Simulation summary

Within r2SCAN+rVV10, C16H17IN2O3 (P-1, No. 2) is found to have a unit cell volume (78 atoms) of 773.0 Å³ and a volume per atom of 9.910 Å³.
LiGaO2 (P63/mmc, No. 194) was studied in PBEsol, where its cell volume V (8 atoms) equals 86.68 Å³.
Within r2SCAN+U+rVV10, HfTiCl6 (P-31c, No. 163) is found to have a volume of the conventional unit cell of 400.0 Å³ and a number of atoms in the cell of 16.
Within r²SCAN, Ca2MgGa2 (P4/mbm, No. 127) is found to have a cell volume V of 253.5 Å³ and a number of formula units Z of 2.
Within r2SCAN+rVV10, CeWO3N (Cc, No. 9) is found to have a conventional cell volume (24 atoms) of 331.7 Å³.
Within r2SCAN+U+rVV10, VF3 (Pnma, No. 62) is found to have a cell volume V of 197.8 Å³ and a number of formula units Z of 4.
InAu3 (Fm-3m) was studied in PBEsol, where its cell volume V equals 288.1 Å³ and its number of formula units Z equals 4.
kotulskite (PdTe) (P63/mmc) was studied in PBEsol, where its volume of the unit cell (Z = 2) equals 84.07 Å³ and its volume per atom equals 21.02 Å³.
Within PBE, Zr3NbN4 (P4/mmm, No. 123) is found to have a unit cell volume of 94.39 Å³, a number of atoms in the cell of 8 and a volume per atom of 11.80 Å³.
CaGeSe2 (R-3m, No. 166) was studied in r²SCAN, where its conventional cell volume (hexagonal axes, Z = 3) equals 294.9 Å³.
Within HSE03, WPt3 (Pm-3m, No. 221) is found to have a volume of the unit cell of 60.83 Å³ and a number of atoms in the cell of 4.
Within PBE+D3(BJ), HfSeTe (P3m1) is found to have a unit cell volume of 79.29 Å³ and a number of atoms in the cell of 3.
Ca3C3S (Cm, No. 8) was studied in r²SCAN, where its unit-cell volume (Z = 2) equals 245.7 Å³.
Within PBE, Mg3Ni20P6 (Fm-3m, No. 225) is found to have a conventional cell volume of 1362 Å³ and a number of atoms in the cell of 116.
VNb2TaO8 (P2/m) was studied in PBE, where its cell volume equals 139.2 Å³, its number of formula units Z equals 1 and its volume per atom equals 11.60 Å³.
Within HSE06, AgAuCuSbS4 (P222, No. 16) is found to have a unit cell volume (Z = 1) of 240.3 Å³.
FeZrCl6 (P-31c, No. 163) was studied in r2SCAN+U, where its unit cell volume (16 atoms) equals 429.0 Å³ and its volume per atom equals 26.81 Å³.
Within r2SCAN+U, RbMnF4 (P21/c, No. 14) is found to have a volume of the conventional unit cell (Z = 4) of 367.9 Å³.
VMo3S7Se (Cm, No. 8) was studied in r2SCAN+D3(BJ), where its unit cell volume equals 430.6 Å³ and its number of atoms in the cell equals 24.
VWO5 (Pmma, No. 51) was studied in PBE, where its cell volume V (14 atoms) equals 158.8 Å³ and its volume per atom equals 11.34 Å³.
CaIrN (P42/mmc, No. 131) was studied in HSE06 (remark: doubtful: it relaxed to a cell whose proportions differ from the given one's by over 8%), where its volume of the unit cell (Z = 2) equals 99.72 Å³.
Within r2SCANh, Ca2HfTiO6 (R3, No. 146) is found to have a volume of the conventional unit cell (hexagonal axes, 30 atoms) of 381.6 Å³ and a volume per atom of 12.72 Å³.
Within HSEsol, SnBrCl (Pnma) is found to have a unit cell volume (Z = 4) of 327.5 Å³ and a volume per atom of 27.29 Å³.
Within r2SCAN+rVV10, In8As7N (F-43m, No. 216) is found to have a cell volume V of 1679 Å³ and a number of formula units Z of 4.
Within r2SCAN-L, TiRhCu (I4mm) is found to have a unit cell volume of 83.87 Å³, a number of atoms in the cell of 6 and a volume per atom of 13.98 Å³.
Within HSE06, MgBeHg2Te4 (I-42m) is found to have a volume of the conventional unit cell (Z = 2) of 498.7 Å³.
Ce4B7C9 (Pmm2) was studied in r²SCAN, where its volume of the conventional unit cell (Z = 1) equals 218.4 Å³.
C40 CrSi2 (P6222, No. 180) was studied in PBEsol, where its cell volume (Z = 3) equals 104.3 Å³.
Within PBEsol, RbAsSe3 (Immm, No. 71) is found to have a cell volume V (20 atoms) of 602.2 Å³.
PaMnSi (Pnma, No. 62) was studied in r²SCAN, where its unit cell volume equals 216.2 Å³ and its number of formula units Z equals 4.
Within optPBE-vdW, Nb2SiGeSe2 (P-4m2) is found to have a unit cell volume (6 atoms) of 117.8 Å³.
Within r2SCANh, HgBeSe2 (I-42d) is found to have a unit-cell volume of 355.7 Å³, a number of atoms in the cell of 16 and a volume per atom of 22.23 Å³.